## AgCdAlTe3 (space group #20)
r²SCAN+rVV10 results
unit cell volume: 758.4 Å³
number of formula units Z: 4

## Li2BaPd2 (space group #123)
PBEsol results
unit cell volume (5 atoms): 102.4 Å³